Calculated properties

[r2SCAN with HSE06 band edges] BaFGaO4Sr2 (I4/mcm), Sr vacancy defect (Vac_Sr) (remark: further charges may be stable): zero-phonon energy for electron capture at a centre of charge -1 = 4.12 eV, lattice relaxation energy for electron capture by the -1 charge state = 1.32 eV, average phonon energy ⟨ħω⟩ for electron trapping at a defect of charge -1 = 49 meV, Huang–Rhys factor (lower bound) for electron capture in the -1 charge state = 26.7, classical ΔEb for nonradiative electron capture at charge -1 = 1.49 eV, PL peak position for radiative electron capture by the -1 charge state = 2.80 eV
[r2SCAN with HSE06 band edges] hafnium pyroarsenate (P2_1/c), N at the O position (N_O), reduced coordinates (0.46, 0.07, 0.36), position 4e (remark: further charges may be stable): zero-phonon energy for electron capture at a centre of charge 0 = 3.17 eV, lattice relaxation energy for electron capture by the 0 charge state = 1.30 eV, average phonon energy ⟨ħω⟩ for electron trapping at a defect of charge 0 = 63 meV, Huang–Rhys factor (lower bound) for electron capture in the 0 charge state = 20.4, PL peak position for radiative electron capture by the 0 charge state = 1.87 eV
[r2SCAN with HSE06 band edges] Mg3N4SiSr (I4_1/a), Sr vacancy defect (Vac_Sr) (remark: further charges may be stable): zero-phonon energy for electron capture at a centre of charge -1 = 2.80 eV, lattice relaxation energy for electron capture by the -1 charge state = 0.56 eV, average phonon energy ⟨ħω⟩ for electron trapping at a defect of charge -1 = 68 meV, Huang–Rhys factor (lower bound) for electron capture in the -1 charge state = 8.3, classical ΔEb for nonradiative electron capture at charge -1 = 2.22 eV, PL peak position for radiative electron capture by the -1 charge state = 2.24 eV
[r2SCAN with HSE06 band edges] O6ScSr2Ta (P2_1/c), vanadium at the Sc position: zero-phonon energy for electron capture at a centre of charge +2 = 2.78 eV, lattice relaxation energy for electron capture by the +2 charge state = 0.86 eV, average phonon energy ⟨ħω⟩ for electron trapping at a defect of charge +2 = 73 meV, Huang–Rhys factor (lower bound) for electron capture in the +2 charge state = 11.7, classical ΔEb for nonradiative electron capture at charge +2 = 1.08 eV, PL peak position for radiative electron capture by the +2 charge state = 1.92 eV
[r2SCAN+rVV10 with HSE06 band edges] AgZnGaTe3 (Cm), Ho on Ag's site (remark: further charges may be stable): ZPL (h⁺ capture at q = 0) = 0.60 eV, relaxation energy E_rel (hole capture, initial charge 0) = 0.59 eV, average phonon energy ⟨ħω⟩ for hole trapping at a defect of charge 0 = 9 meV, S (Huang–Rhys, lower bound) for h⁺ capture at q = 0 = 64.9, classical activation energy for non-radiative capture of a hole by the defect with charge 0 = 0.00 eV
[r2SCAN+rVV10 with HSE06 band edges] CdTe3Zn2 (Cc), antisite Te on the Cd sublattice (Te_Cd): ZPL (h⁺ capture at q = -1) = 1.35 eV, relaxation energy E_rel (hole capture, initial charge -1) = 0.65 eV, average phonon energy ⟨ħω⟩ for hole trapping at a defect of charge -1 = 9 meV, S (Huang–Rhys, lower bound) for h⁺ capture at q = -1 = 70.8, classical activation energy for non-radiative capture of a hole by the defect with charge -1 = 0.18 eV, PL peak position for radiative hole capture by the -1 charge state = 0.69 eV
[r2SCAN with HSE06 band edges] Ca2Al2Sn2O9 (Pbcn), Al vacancy (remark: further charges may be stable): ZPL (h⁺ capture at q = -2) = 2.57 eV, relaxation energy E_rel (hole capture, initial charge -2) = 0.75 eV, average phonon energy ⟨ħω⟩ for hole trapping at a defect of charge -2 = 59 meV, S (Huang–Rhys, lower bound) for h⁺ capture at q = -2 = 12.7, classical activation energy for non-radiative capture of a hole by the defect with charge -2 = 1.11 eV, PL peak position for radiative hole capture by the -2 charge state = 1.82 eV
[r2SCAN with HSE06 band edges] rubidium lanthanum tungstate (C2/m), Ba at the Rb position (Ba_Rb) (remark: further charges may be stable): ZPL (h⁺ capture at q = 0) = 4.16 eV, relaxation energy E_rel (hole capture, initial charge 0) = 1.01 eV, average phonon energy ⟨ħω⟩ for hole trapping at a defect of charge 0 = 76 meV, S (Huang–Rhys, lower bound) for h⁺ capture at q = 0 = 13.3, classical activation energy for non-radiative capture of a hole by the defect with charge 0 = 2.45 eV, PL peak position for radiative hole capture by the 0 charge state = 3.15 eV
[r2SCAN with HSE06 band edges] C4N5Rb (P2_1/c), S at the N position (S_N), reduced coordinates (0.12, 0.63, 0.91), position 4e (remark: further charges may be stable): ZPL (h⁺ capture at q = 0) = 2.97 eV, relaxation energy E_rel (hole capture, initial charge 0) = 0.63 eV, average phonon energy ⟨ħω⟩ for hole trapping at a defect of charge 0 = 87 meV, classical activation energy for non-radiative capture of a hole by the defect with charge 0 = 2.16 eV, PL peak position for radiative hole capture by the 0 charge state = 2.34 eV
[r2SCAN with HSE06 band edges] InO6Sr2Ta (C2/m), Pm at the Sr position (Pm_Sr): ZPL (h⁺ capture at q = 0) = 5.11 eV, relaxation energy E_rel (hole capture, initial charge 0) = 0.99 eV, average phonon energy ⟨ħω⟩ for hole trapping at a defect of charge 0 = 80 meV, S (Huang–Rhys, lower bound) for h⁺ capture at q = 0 = 12.3, classical activation energy for non-radiative capture of a hole by the defect with charge 0 = 4.32 eV, PL peak position for radiative hole capture by the 0 charge state = 4.13 eV
[r2SCAN with HSE06 band edges] As2O5 (P41212), S on O's site, site 8b at 0.02 0.76 0.67: zero-phonon energy for electron capture at a centre of charge +1 = 2.41 eV, average phonon energy ⟨ħω⟩ for electron trapping at a defect of charge +1 = 68 meV, PL peak position for radiative electron capture by the +1 charge state = 1.52 eV, free-to-bound emission linewidth at 300 K (electron capture in charge state +1) = 0.62 eV
[r2SCAN with HSE06 band edges] magnesium diselenite (Pbcn), Al at the Mg position (Al_Mg): ZPL (h⁺ capture at q = 0) = 2.61 eV, relaxation energy E_rel (hole capture, initial charge 0) = 1.59 eV, average phonon energy ⟨ħω⟩ for hole trapping at a defect of charge 0 = 49 meV, S (Huang–Rhys, lower bound) for h⁺ capture at q = 0 = 32.4, classical activation energy for non-radiative capture of a hole by the defect with charge 0 = 0.16 eV, PL peak position for radiative hole capture by the 0 charge state = 1.01 eV
[r2SCAN+rVV10 with HSE06 band edges] P6Rb4Se18Th2 (P-1), Th vacancy defect (Vac_Th), 2i site at (0.19, 0.78, 0.28) (remark: further charges may be stable): zero-phonon energy for electron capture at a centre of charge -1 = 1.22 eV, lattice relaxation energy for electron capture by the -1 charge state = 0.45 eV, average phonon energy ⟨ħω⟩ for electron trapping at a defect of charge -1 = 23 meV, Huang–Rhys factor (lower bound) for electron capture in the -1 charge state = 19.3, classical ΔEb for nonradiative electron capture at charge -1 = 0.33 eV, PL peak position for radiative electron capture by the -1 charge state = 0.77 eV
[r2SCAN with HSE06 band edges] grossular (Al2Ca3O12Si3), N at the O position (N_O): zero-phonon energy for electron capture at a centre of charge 0 = 3.82 eV, lattice relaxation energy for electron capture by the 0 charge state = 1.28 eV, average phonon energy ⟨ħω⟩ for electron trapping at a defect of charge 0 = 82 meV, Huang–Rhys factor (lower bound) for electron capture in the 0 charge state = 15.6, classical ΔEb for nonradiative electron capture at charge 0 = 1.26 eV, PL peak position for radiative electron capture by the 0 charge state = 2.54 eV
[r2SCAN+rVV10 with HSE06 band edges] AlCuSe4Sn (I-4), N at the Se position (N_Se) (remark: further charges may be stable): zero-phonon energy for electron capture at a centre of charge 0 = 1.01 eV, lattice relaxation energy for electron capture by the 0 charge state = 0.18 eV, average phonon energy ⟨ħω⟩ for electron trapping at a defect of charge 0 = 43 meV, Huang–Rhys factor (lower bound) for electron capture in the 0 charge state = 4.3, classical ΔEb for nonradiative electron capture at charge 0 = 0.94 eV, PL peak position for radiative electron capture by the 0 charge state = 0.83 eV
[r2SCAN with HSE06 band edges] ordered Mg0.125Zn0.875Se (F-43m), Zr at the Mg position (Zr_Mg) (remark: further charges may be stable): ZPL (h⁺ capture at q = +1) = 1.49 eV, relaxation energy E_rel (hole capture, initial charge +1) = 0.27 eV, average phonon energy ⟨ħω⟩ for hole trapping at a defect of charge +1 = 25 meV, S (Huang–Rhys, lower bound) for h⁺ capture at q = +1 = 10.6, classical activation energy for non-radiative capture of a hole by the defect with charge +1 = 1.40 eV, PL peak position for radiative hole capture by the +1 charge state = 1.22 eV
[r2SCAN with HSE06 band edges] scheelite-type CaMoO4 (I41/a), interstitial H: ZPL (h⁺ capture at q = 0) = 3.75 eV, relaxation energy E_rel (hole capture, initial charge 0) = 0.91 eV, average phonon energy ⟨ħω⟩ for hole trapping at a defect of charge 0 = 79 meV, S (Huang–Rhys, lower bound) for h⁺ capture at q = 0 = 11.5, classical activation energy for non-radiative capture of a hole by the defect with charge 0 = 2.23 eV, PL peak position for radiative hole capture by the 0 charge state = 2.85 eV
[r2SCAN with HSE06 band edges] α-bismuth oxide, O vacancy defect (Vac_O), reduced coordinates (0.28, 0.2, 0.21), position 4e (remark: further charges may be stable): ZPL (h⁺ capture at q = 0) = 2.07 eV, relaxation energy E_rel (hole capture, initial charge 0) = 0.75 eV, average phonon energy ⟨ħω⟩ for hole trapping at a defect of charge 0 = 30 meV, S (Huang–Rhys, lower bound) for h⁺ capture at q = 0 = 24.8, classical activation energy for non-radiative capture of a hole by the defect with charge 0 = 0.58 eV, PL peak position for radiative hole capture by the 0 charge state = 1.32 eV
[r2SCAN+rVV10 with HSE06 band edges] ordered Ga0.25Al0.75Sb (P-43m), Al vacancy defect (Vac_Al): ZPL (h⁺ capture at q = -2) = 0.57 eV, relaxation energy E_rel (hole capture, initial charge -2) = 0.09 eV, average phonon energy ⟨ħω⟩ for hole trapping at a defect of charge -2 = 20 meV, S (Huang–Rhys, lower bound) for h⁺ capture at q = -2 = 4.6, classical activation energy for non-radiative capture of a hole by the defect with charge -2 = 0.62 eV, PL peak position for radiative hole capture by the -2 charge state = 0.48 eV
[r2SCAN+rVV10 with HSE06 band edges] K2S2SeTh (C2/m), Y at the Th position (Y_Th): zero-phonon energy for electron capture at a centre of charge 0 = 2.60 eV, lattice relaxation energy for electron capture by the 0 charge state = 0.98 eV, average phonon energy ⟨ħω⟩ for electron trapping at a defect of charge 0 = 18 meV, Huang–Rhys factor (lower bound) for electron capture in the 0 charge state = 54.8, classical ΔEb for nonradiative electron capture at charge 0 = 0.67 eV, PL peak position for radiative electron capture by the 0 charge state = 1.62 eV
[r2SCAN+rVV10 with HSE06 band edges] InSbSe (Pm), Se vacancy defect (Vac_Se), at (0.08, 0.5, 0.81) on the 1b Wyckoff position: ZPL (h⁺ capture at q = -1) = 1.14 eV, relaxation energy E_rel (hole capture, initial charge -1) = 0.15 eV, average phonon energy ⟨ħω⟩ for hole trapping at a defect of charge -1 = 15 meV, S (Huang–Rhys, lower bound) for h⁺ capture at q = -1 = 9.9, classical activation energy for non-radiative capture of a hole by the defect with charge -1 = 1.59 eV, PL peak position for radiative hole capture by the -1 charge state = 0.98 eV
[r2SCAN+rVV10 with HSE06 band edges] 2H-tungsten diselenide, Zn at the W position (Zn_W) (remark: further charges may be stable): ZPL (h⁺ capture at q = -2) = 1.10 eV, relaxation energy E_rel (hole capture, initial charge -2) = 0.04 eV, PL peak position for radiative hole capture by the -2 charge state = 1.06 eV, photoluminescence linewidth at 300 K for recombination of a valence-band hole with the defect in charge state -2 = 0.11 eV
[r2SCAN+rVV10 with HSE06 band edges] Pt2S6Sn (C2/m), antisite Sn on the S sublattice (Sn_S), 4i site at (0.32, 0, 0.42) (remark: further charges may be stable): ZPL (h⁺ capture at q = -1) = 1.15 eV, relaxation energy E_rel (hole capture, initial charge -1) = 0.09 eV, PL peak position for radiative hole capture by the -1 charge state = 1.05 eV, photoluminescence linewidth at 300 K for recombination of a valence-band hole with the defect in charge state -1 = 0.16 eV
[r2SCAN with HSE06 band edges] orthorhombic bismuth triborate, N at the O position (N_O), site at 0.02 0.87 0.73, multiplicity 4, Wyckoff letter a: zero-phonon energy for electron capture at a centre of charge 0 = 3.36 eV, lattice relaxation energy for electron capture by the 0 charge state = 1.30 eV, average phonon energy ⟨ħω⟩ for electron trapping at a defect of charge 0 = 109 meV, classical ΔEb for nonradiative electron capture at charge 0 = 0.82 eV, PL peak position for radiative electron capture by the 0 charge state = 2.07 eV, free-to-bound emission linewidth at 300 K (electron capture in charge state 0) = 0.90 eV